[DFT-r2SCAN] ZnBeTe2 (space group I-42d): calculated Kane energy at the minimum direct band gap = 0.00 eV